First-principles data

With DFT (r2SCAN), we obtain for Pu1 Si3 V1 (P6_3/mmc) a cell volume V of 165.6 Å³, a number of formula units Z of 2 and a volume per atom of 16.56 Å³.
With DFT (PBE), we obtain for Tb2Fe9Ni3As7 (P-6) a conventional cell volume (Z = 1) of 288.3 Å³.
Calculations on La3 Ni5 Zn4 (Cm) with DFT (r2SCAN) yield a unit cell volume of 401.3 Å³ and a number of atoms in the cell of 24.
Calculations on Bi2 Ga2 Te5 (P-3m1) with rev-vdW-DF2 yield a unit cell volume of 276.8 Å³ and a number of atoms in the cell of 9.
With r²SCAN+rVV10, we obtain for SrFeC (P4/nmm) a volume of the unit cell (Z = 2) of 108.6 Å³.
With DFT (r2SCAN), we obtain for Ba3 Fe1 O9 Ta2 (P-3m1) a unit-cell volume (Z = 1) of 205.5 Å³ and a volume per atom of 13.70 Å³.
With MACE-MPA-0 (machine-learned potential), we obtain for MgZn3STe3 (Pm) a conventional cell volume of 226.7 Å³, a number of formula units Z of 1 and a volume per atom of 28.33 Å³.
Calculations on Al1 Gd1 Li1 Sc1 (F-43m) with DFT (r2SCAN) yield a volume of the unit cell (16 atoms) of 359.7 Å³.
With r²SCANh, we obtain for O3 S2 V2 Y2 (I4/mmm) a volume of the unit cell of 266.0 Å³, a number of atoms in the cell of 18 and a volume per atom of 14.78 Å³.
Calculations on Cr1 Mn2 S6 Sb1 (I2_12_12_1) with r²SCAN+rVV10 yield a conventional cell volume of 1610 Å³ and a number of formula units Z of 8.
Calculations on Ca1 Cu3 Ge4 O12 (Im-3) with B3LYP yield a unit cell volume (Z = 2) of 386.1 Å³.
With DFT (r2SCAN), we obtain for Zr6FeGe2 (P-62m) a unit-cell volume (9 atoms) of 179.5 Å³ and a volume per atom of 19.94 Å³.
Calculations on LiSr2AsO (P4/mmm) with hybrid DFT (HSE06) yield a unit cell volume (Z = 1) of 105.6 Å³.
With r²SCAN+rVV10, we obtain for In1 Sb1 Sn2 Te5 (P2_1) a volume of the conventional unit cell (18 atoms) of 598.2 Å³ and a volume per atom of 33.23 Å³.
Calculations on Ge5 Se6 (R-3m) with r²SCAN+D4 yield a unit cell volume (hexagonal axes, Z = 3) of 744.8 Å³.
Calculations on F6 Sn1 Sr1 (Fm-3m) with DFT (PBEsol) yield a conventional cell volume of 667.5 Å³, a number of atoms in the cell of 32 and a volume per atom of 20.86 Å³.
With r²SCAN+U, we obtain for MnPt3O6 (Cmmm) a unit cell volume (20 atoms) of 228.8 Å³.
Calculations on ZrP2O6Cl2 (P-3m1) with DFT (LDA) yield a conventional cell volume (Z = 1) of 169.4 Å³.
With DFT (r2SCAN), we obtain for Cr2 Ge1 Mn1 (P4/mmm) a unit-cell volume (Z = 2) of 115.7 Å³.
With DFT (PBEsol), we obtain for Al1 Ga1 In2 O6 (Cm) a unit cell volume of 227.2 Å³ and a number of atoms in the cell of 20.
With hybrid DFT (HSE06), we obtain for Cs2Rb2Ag2PAs (Pm) a cell volume of 278.4 Å³ and a number of formula units Z of 1.
With DFT (r2SCAN), we obtain for Al4 Ca1 Ga2 Pd1 (P4/mmm) a volume of the unit cell of 148.4 Å³ and a number of formula units Z of 1.
With hybrid DFT (HSE06), we obtain for Ag1 Al1 Br3 Cl1 (P1) (remark: doubtful: the cell may not be fully relaxed) a unit cell volume of 209.0 Å³ and a number of atoms in the cell of 6.
With DFT (PBE), we obtain for As2 Ho1 Li1 (P4/nmm) a unit cell volume of 156.3 Å³, a number of formula units Z of 2 and a volume per atom of 19.54 Å³.